Calculated properties

With learned potential, on a structure that it relaxed and DFT didn't, we obtain for the (001) surface of CaAgZn in C2/m an E$_{ads}$ of OH (MLIP energy and geometry, no DFT relaxation) of -1.54 eV.